Simulation summary

We ran DFT-r2SCAN on L12 Fe3Pt (-3% isotropic strain within the (111) plane) and found that its lowest ω_opt(Γ) (< 0 if imaginary) is 131.7 cm^-1.

We ran SevenNet-l3i5 (machine-learned potential) on Rh2In2Sn (space group P-3m1) (+3% biaxial strain in the (0001) plane) and found that its lowest ω_opt(Γ) (< 0 if imaginary) is 64.54 cm^-1.

We ran DFT-PBEsol on cubic ScRh3 (space group Pm-3m) and found that its lowest ω_opt(Γ) (< 0 if imaginary) is 155.0 cm^-1, its dimensionless electron–phonon coupling λel-ph is 0.426 and its electronic MFP λe (T = 300 K) is 6.183 nm.

When cubic SrGa2O4 (space group Fd-3m) (lattice fixed to that of SrSc2O4) is calculated with DFT-PBEsol, the lowest ω_opt(Γ) (< 0 if imaginary) is -72.70 cm^-1, the average ε∞ is 4.415, the mean long-wavelength refractive index is 2.101 and the birefringence Δn (ne − no) is 0.000.

We ran DFT-PBEsol on tetragonal InBi (space group P4/nmm) ([100], [001] shear strain component = +0.75%) and found that its lowest ω_opt(Γ) (< 0 if imaginary) is 40.11 cm^-1.

We ran DFT (LDA) on monoclinic HI3 (space group P2_1/m) and found that its lowest ω_opt(Γ) (< 0 if imaginary) is -408.9 cm^-1, its photon energy at which the absorption coefficient reaches 10 μm⁻¹ is 1.434 eV, its R(589 nm) is 35.66 %, its refractive index at a wavelength of 589 nm is 3.143, its imaginary part of the refractive index at 589 nm is 1.541 and its refractive index at a wavelength of 193 nm is 2.407.

We ran SevenNet-0 (machine-learned potential) on hexagonal ScNiGe (space group P-62m) and found that its lowest ω_opt(Γ) (< 0 if imaginary) is 91.59 cm^-1.

We ran rVV10 on rhombohedral Hf2PtSe6 (space group R-3) and found that its lowest ω_opt(Γ) (< 0 if imaginary) is 20.03 cm^-1.